DFT results

DFT (PBEsol) predicts that Ga_{Au} in Au2Pd3Sn2 (space group C2/m, no. 12) (1 out of 8) has a substitution energy E_sub of -0.3 eV. SevenNet-l3i5 (machine-learned potential) gives Fe_{Ru} (4-fold site) in As4MgRu6 (space group P-6m2, no. 187) (1 out of 18) a substitution energy E_sub of 0.1 eV. DFT (PBEsol) gives Br substituting for Se (site 3 of 3) in Cd4Se3Te (space group R3m) (1 in 12) a substitution energy E_sub of 0.4 eV. r2SCAN+rVV10+SOC predicts that Pb_{In} (next to 4 As) in As4In5N (space group I-4, no. 82) (1 out of 20) (remark: doubtful) has a substitution energy E_sub of 1.3 eV. DFT (PBEsol) predicts that Sb_{Si} in Ag2AuSe4Si (space group I-42m, no. 121) (1 out of 4) has a substitution energy E_sub of 1.0 eV. AM05 gives Ca_{Y} (17-fold site) in Ag3Ga8Y3 (space group C2/m, no. 12) (1 out of 6) (remark: doubtful: it includes the strain energy of another functional's geometry) a substitution energy E_sub of 0.3 eV. hybrid DFT (HSE06) predicts that Sn_{Al} in AlCu3Ti2 (space group P63/mmc, no. 194) (1 out of 6) has a substitution energy E_sub of 0.3 eV. hybrid DFT (HSE06) predicts that Mo substituting for Zn in chalcopyrite ZnGeP2 (space group I-42d) (1 in 8) (remark: doubtful: it includes the strain energy of another functional's geometry) has a substitution energy E_sub of 1.9 eV. hybrid DFT (HSE06) gives Cd_{In} in ordered Mg2PtIn0.5Al0.5 (space group P-6m2, no. 187) (1 out of 4) (remark: doubtful: it includes the strain energy of another functional's geometry) a substitution energy E_sub of 0.7 eV. DFT (r2SCAN) gives Si substituting for C in Hf4C2SbTe (space group P-6m2) (1 in 8) a substitution energy E_sub of 1.7 eV. MS2 predicts that Bi substituting for Cd in NaTlCdTe2 (space group C2/m) (1 in 6) (remark: doubtful: it includes the strain energy of another functional's geometry) has a substitution energy E_sub of 1.5 eV. hybrid DFT (HSE06) gives Al_{Ge} in BaGe2Rh3 (space group P6/mmm, no. 191) (1 out of 12) a substitution energy E_sub of 0.0 eV. SevenNet-l3i5 (machine-learned potential) gives S_{Sb} in LiMnSb (space group P4/nmm, no. 129) (1 out of 8) a substitution energy E_sub of -1.4 eV. rev-vdW-DF2 gives As substituting for Ge in VCoGe (space group F-43m) (1 in 8) (remark: doubtful: it includes the strain energy of another functional's geometry) a substitution energy E_sub of 0.1 eV. DFT (LDA) gives Sc_{Pt} in LT-GePtTi (1 out of 8) (remark: doubtful: it includes the strain energy of another functional's geometry) a substitution energy E_sub of 5.6 eV. r2SCAN+D3(BJ)-ATM predicts that Ag substituting for Al in rhombohedral LaAlO3 (space group R-3c) (1 in 8) has a substitution energy E_sub of 10.4 eV.